DFT results

B1 Ba2 Cl1 N2 (space group I4_132, #214) / r2SCAN (remark: without LO-TO splitting) / highest phonon wavenumber at q = 0 (without LO–TO splitting): 1726 cm⁻¹
Fe1 Pd1 Pt1 Rh1 (space group I-4m2, #119) / r2SCAN / magnetic moment per atom: 1.30 μB/atom
Fr2SnCl6 (space group Fm-3m) / r2SCAN+rVV10 shifted to the HSE06 gap / direct-transition absorption onset at α = 10 × 10⁴ cm⁻¹: 5.09 eV / α_direct at λ = 589 nm: 0.00 per μm / maximum theoretical PV efficiency for a 0.5-micrometer-thick absorber (direct absorption only): 0.0 %
Ca2 P3 Pd1 (space group Fmmm, #69) / r2SCAN / absorptive part of the interband relative permittivity at 3 eV: 14 / absorptive part of the interband relative permittivity at 5 eV: 7.5